Simulation summary

PBEsol+DMFT run on Ti2WCu4Al (0 0 1) surface in #11, 11.3 Å thick finished: electronic heat capacity coefficient γ = 21.984 mJ/(mol K²)
r2SCAN meta-GGA run on TiTaAlC in #187 finished: energy above hull = 0.0 meV/atom, cohesive energy = 6.70 eV/atom, states at Fermi level = 0.33 per eV per atom, unenhanced Sommerfeld coefficient = 3.12 mJ/(mol K²), density = 7.94 g/cm³, formation energy with spin-orbit coupling = -0.734 eV/atom
r2SCAN meta-GGA run on Ba2Si5N8 in #31 finished: isochoric heat capacity (50 K) = 30 J/(mol K), isochoric heat capacity (100 K) = 78 J/(mol K), isochoric heat capacity (200 K) = 166 J/(mol K), isochoric heat capacity (298 K) = 231 J/(mol K), isochoric heat capacity (600 K) = 321 J/(mol K), isochoric heat capacity (1000 K) = 352 J/(mol K)
r2SCAN meta-GGA run on SrPd2In in #166 finished: energy above hull = 15 meV/atom, cohesive energy = 3.79 eV/atom, states at Fermi level = 0.45 per eV per atom, unenhanced Sommerfeld coefficient = 4.28 mJ/(mol K²), density = 7.19 g/cm³